* monoclinic C₁₂H₈O₂N₄ (C2/m, No. 12): r2SCAN+rVV10 hole band mass in a direction inclined at 5° to [100] 1.4 m_0, hole eff. mass (b direction) 3.2 m_0, m* of holes at 5° from the normal to (001) 9.6 m_0
* hexagonal RaNaSb (P-62m, No. 189): r2SCAN+rVV10 valence-band hole effective mass within the ab plane 0.94 m_0, hole effective mass along the c axis 0.14 m_0